| formula | symmetry | method | remark | result |
|---|---|---|---|---|
| Sr2UF8 | I4/mmm | r2SCAN+U | - | unit cell volume (Z = 2) 381.5 Å³ |
| V8N | C2/m | DFT (r2SCAN) | - | unit-cell volume (18 atoms) 224.5 Å³ |
| zinc tin antimonide (ZnSnSb2) | I-42d | WC | - | cell volume V 510.5 Å³; number of formula units Z 4 |
| Li2MgHgN2 | R3m | DFT (PBEsol) | - | unit cell volume (hexagonal axes) 209.8 Å³; number of atoms in the cell 18 |
| Ti6Mo3WRh2 | I4mm | PET-OMat-S (machine-learned potential) | - | unit cell volume 373.0 Å³; number of atoms in the cell 24 |
| NaAgPtH6 | P312 | SevenNet-0 (machine-learned potential) | - | conventional cell volume 98.27 Å³; number of atoms in the cell 9; volume per atom 10.92 Å³ |
| Ag3VSSe3 | R3m | PET-OMat-S+D3(BJ) (machine-learned potential) | - | unit-cell volume (hexagonal axes) 643.3 Å³; number of atoms in the cell 24 |
| Ta3Mo | P4/nmm | MACE-MPA-0 (machine-learned potential) | - | unit cell volume 140.4 Å³; number of formula units Z 2; volume per atom 17.55 Å³ |
| Ta5Mn4Ni | P4/mmm | hybrid DFT (HSE06) | - | unit cell volume 141.6 Å³; number of formula units Z 1 |
| TiMo4In | F-43m | PET-OMat-S (machine-learned potential) | - | conventional cell volume (24 atoms) 417.1 Å³; volume per atom 17.38 Å³ |
| inverse Heusler Fe2CoGe | - | MACE-MPA-0 (machine-learned potential) | - | unit-cell volume 189.5 Å³; number of atoms in the cell 16 |
| CsNaZnS2 | C2/c | SevenNet-0 (machine-learned potential) | - | unit-cell volume (Z = 4) 541.9 Å³ |
| GaAlP2 | P-4m2 | PBEsol+D3(BJ) | - | unit cell volume 79.09 Å³; number of formula units Z 1; volume per atom 19.77 Å³ |
| La2Co3CuGe4 | P-4m2 | DFT (r2SCAN) | - | cell volume V (10 atoms) 173.1 Å³ |
| C2H4N4 | Cc | rVV10 | - | conventional cell volume (40 atoms) 384.4 Å³ |
| copper germanate (CuGeO3) | R-3 | r2SCAN+U | - | cell volume (hexagonal axes, 90 atoms) 1539 Å³ |
| W2MoReC4 | Amm2 | DFT (PBEsol) | - | unit-cell volume 162.1 Å³; number of formula units Z 2 |
| NiFe2S6 | Pnnm | DFT (PBE) | - | unit-cell volume (Z = 2) 254.3 Å³ |
| NaScTi2O6 | R3 | SevenNet-l3i5+D3(BJ) (machine-learned potential) | - | unit-cell volume (hexagonal axes, 30 atoms) 330.5 Å³ |
| AuSbS3 | Cmc21 | DFT (LDA) | doubtful: it relaxed to a cell whose proportions differ from the given one's by over 8% | unit cell volume (Z = 4) 424.1 Å³ |
| SrCuGe | P-6m2 | DFT (PBEsol) | - | volume of the unit cell 68.11 Å³; number of atoms in the cell 3 |
| HfTaCN | R-3m | DFT (r2SCAN) | - | volume of the conventional unit cell (hexagonal axes) 273.8 Å³; number of formula units Z 6; volume per atom 11.41 Å³ |
| CdAl2F8 | P42/n | r2SCAN+rVV10 | - | unit cell volume 291.5 Å³; number of atoms in the cell 22; volume per atom 13.25 Å³ |
| BaSrZr2O6 | I-42m | SevenNet-l3i5 (machine-learned potential) | - | unit cell volume 297.6 Å³; number of formula units Z 2 |
| ThCr4C4 | I4/m | DFT (r2SCAN) | - | unit cell volume (Z = 2) 207.4 Å³ |
| MgZn6S7 | R3m | DFT (r2SCAN) | - | unit cell volume (hexagonal axes) 838.1 Å³; number of atoms in the cell 42 |
| Ta3SnC | Cmcm | DFT (r2SCAN) | - | volume of the unit cell (Z = 4) 321.2 Å³ |
| Y7AuSe5 | Cmcm | r2SCAN+rVV10 | - | unit cell volume (52 atoms) 1287 Å³ |
| thallium cadmium chloride (TlCdCl3) | Pnma | r2SCAN+rVV10 | - | volume of the unit cell 514.6 Å³; number of atoms in the cell 20; volume per atom 25.73 Å³ |
| AuInTe2 | R3m | PET-OMat-S (machine-learned potential) | - | conventional cell volume (hexagonal axes) 418.6 Å³; number of atoms in the cell 12; volume per atom 34.88 Å³ |
| Be4Si4SbNAs6 | P1 | DFT (PBEsol) | - | cell volume (16 atoms) 285.3 Å³ |
| CsScSeTe | R3m | r2SCAN+D3(BJ)-ATM+SOC | - | volume of the unit cell (hexagonal axes, Z = 3) 384.8 Å³ |